Simulation summary

At the GGA-PBEsol level, SnPdLa (space group Pnma) shows a unit cell volume of 283.6 Å³ and a number of atoms in the cell of 12.
At the SevenNet-l3i5 (machine-learned potential) level, Tl<sub>3</sub>YLa<sub>2</sub>Se<sub>6</sub> (space group C2/m) shows a unit cell volume (Z = 2) of 762.4 Å³.
At the vdW-DF3-opt1 level, VNbO<sub>5</sub> (space group Pmn2<sub>1</sub>) shows a unit cell volume (14 atoms) of 182.3 Å³.
According to GGA-PBE, VTi<sub>2</sub>HfSe<sub>8</sub> (space group Pmmm) has a unit cell volume (12 atoms) of 283.0 Å³.
At the LDA level, VAu4 (space group I4/mmm) shows a unit cell volume of 158.4 Å³ and a number of formula units Z of 2.
At the LDA level, 2H-MoTe<sub>2</sub> (space group P6<sub>3</sub>/mmc) shows a unit cell volume (6 atoms) of 144.3 Å³ and a volume per atom of 24.05 Å³.
At the r²SCAN level, Sb<sub>2</sub>O<sub>3</sub> (space group Iba2) shows a unit cell volume of 348.4 Å³ and a number of atoms in the cell of 20.
According to PET-OMat-S (machine-learned potential), IrAl2 (space group P4/mmm) has a unit cell volume of 51.99 Å³ and a number of atoms in the cell of 3.
At the GGA-PBEsol level, TaTiVB<sub>3</sub> (space group Imm2) shows a unit cell volume of 131.0 Å³ and a number of atoms in the cell of 12.
According to r²SCAN, NbMo2N3 (space group P-3m1) has a unit cell volume of 123.2 Å³ and a number of formula units Z of 2.
At the r²SCAN level, SnZn<sub>2</sub>Ti<sub>3</sub> (space group P4/mmm) shows a unit cell volume of 99.32 Å³, a number of formula units Z of 1 and a volume per atom of 16.55 Å³.
According to r²SCAN, Ag<sub>2</sub>CaBaAs<sub>2</sub> (space group P-3m1) has a unit cell volume of 149.3 Å³ and a number of atoms in the cell of 6.
At the PET-MAD-S 1.6 (machine-learned potential) level, InAl5P4Bi2 (space group P3m1) shows a unit cell volume of 295.3 Å³ and a number of atoms in the cell of 12.
At the r²SCAN level, NaCl-type LiI shows a unit cell volume of 215.4 Å³ and a number of formula units Z of 4.
At the WC level, Sn<sub>2</sub>CaSe<sub>3</sub> (space group P-3m1) shows a unit cell volume of 158.6 Å³ and a number of atoms in the cell of 6.
According to MACE-MPA-0 (machine-learned potential), GeSn<sub>9</sub> (space group R3m) has a unit cell volume (hexagonal axes) of 1035 Å³ and a number of formula units Z of 3.
According to r2SCAN0, SrY3Si8CN13 (space group P3) has a unit cell volume (26 atoms) of 300.6 Å³ and a volume per atom of 11.56 Å³.
At the r²SCAN level, TaTi<sub>3</sub>C<sub>3</sub> (space group Cmcm) shows a unit cell volume of 325.3 Å³, a number of formula units Z of 4 and a volume per atom of 11.62 Å³.
At the r²SCAN level, CaPdAs2 (space group Cmcm) shows a unit cell volume of 333.2 Å³ and a number of atoms in the cell of 16.
At the r²SCAN level, In<sub>12</sub>PdLa<sub>4</sub> (space group Im-3m) shows a unit cell volume of 883.7 Å³ and a number of atoms in the cell of 34.
At the LDA level, Ga<sub>3</sub>SbN<sub>2</sub> (space group Cmc2<sub>1</sub>) shows a unit cell volume of 367.1 Å³, a number of atoms in the cell of 24 and a volume per atom of 15.30 Å³.
According to r²SCAN, SnPd<sub>5</sub>Mg (space group P4/mmm) has a unit cell volume of 118.6 Å³ and a number of formula units Z of 1.
At the r²SCAN level, Tc2SbO6 (space group C2/c) shows a unit cell volume of 432.7 Å³ and a number of atoms in the cell of 36.
According to r²SCAN, SrSnZr2O6 (space group R3) has a unit cell volume (hexagonal axes, Z = 3) of 478.2 Å³.
At the r2SCAN+rVV10 level, YScC (space group P21/m) shows a unit cell volume of 122.5 Å³ and a number of atoms in the cell of 6.
According to LDA, Ge<sub>4</sub>I<sub>3</sub>Br<sub>5</sub> (space group Cm) has a unit cell volume of 716.1 Å³ and a number of formula units Z of 2.
At the r²SCAN level, InZnSiN3 (space group Cc) shows a unit cell volume of 284.3 Å³, a number of atoms in the cell of 24 and a volume per atom of 11.85 Å³.
According to r2SCAN+rVV10, MgPb<sub>3</sub>Se<sub>4</sub> (space group Cmmm) has a unit cell volume of 430.6 Å³, a number of atoms in the cell of 16 and a volume per atom of 26.91 Å³.
According to r²SCAN, Ga3Al2N2P3 (space group I-4m2) has a unit cell volume of 321.0 Å³ and a number of atoms in the cell of 20.
According to r2SCAN+rVV10, Y5RhTe4 (space group I4/mmm) has a unit cell volume (Z = 2) of 558.2 Å³ and a volume per atom of 27.91 Å³.
According to r2SCAN+D4, beta-MoO<sub>3</sub> has a unit cell volume of 211.2 Å³ and a number of atoms in the cell of 16.
According to PET-OMat-S (machine-learned potential), Sc3AlN4 (space group P4/mmm) has a unit cell volume of 87.21 Å³ and a number of formula units Z of 1.